Task: estimate the r2SCAN meta-GGA result for Zn4B6O12S in #217 (at 300 K).
Answer: isotopically pure lattice thermal conductivity 28 W/(m K), isochoric heat capacity 2.46 MJ/(m³ K), heat capacity weighted anharmonic linewidth percent of frequency 0.93 and cubic forces at classical thermal displacements percent of harmonic 12